First-principles data

Within LDA, ZrSiO4 [Cmmm] is found to have a cell volume V (Z = 2) of 120.1 Å³.